ZnSc$_4$N$_2$S (space group P-6m2), neutral N vacancy, at the N-rich extreme | r2SCAN | E$_f$ 4.79 eV
Sc$_2$CuAl$_8$ (space group P4/mmm) | r2SCAN | density of states at the Fermi energy 0.36 per eV per atom
cubic Y$_2$O$_3$, Ge–F complex (Ge$_\text{Y}$–F$_\text{O}$) | PBE0 (remark: some electrons of F_O–Ge_Y(-4) may be the host's own; the host may rearrange around F_O–Ge_Y(-4); some electrons of Ge_Y(-3) may be the host's own) | pairing energy for F$_\text{O}$ (q = -1) + Ge$_\text{Y}$ (q = -3) → (F$_\text{O}$–Ge$_\text{Y}$) (q = -4) (positive = bound) 0.85 eV
K$_2$YbMgBi$_2$ (space group P-4m2) | r2SCAN+rVV10 | distance to the convex hull 0.0 meV per atom | cohesion energy 2.55 eV/atom | ρ$_{calc}$ 5.35 g cm⁻³ | ΔH$_f$ (incl. SOC) -0.695 eV/atom
AgCuAl$_2$S$_4$ (space group I-42m), calculated at 300 K | r2SCAN | median v$_g$ (heat carriers, lowest-κ direction) 1.9 km s⁻¹ | median lifetime of heat-carrying phonons along the direction of lowest thermal conductivity 36 ps
LiLaGe$_2$ (space group Pnma) | r2SCAN | real part of the relative permittivity at 633 nm 12 | absorptive part ε$_2$ of the complex permittivity for 633 nm light 16
moncheite (PtTe$_2$), calculated at 300 K | r2SCAN+rVV10 | median mean free path Λ of thermal energy carriers 45 nm | κ-weighted median phonon speed 1.9 km s⁻¹ | thermal-conductivity-weighted median phonon lifetime 21 ps
ZrNbAl$_6$ (space group C2/m) | AM05 | E$_f$ -0.45 eV/atom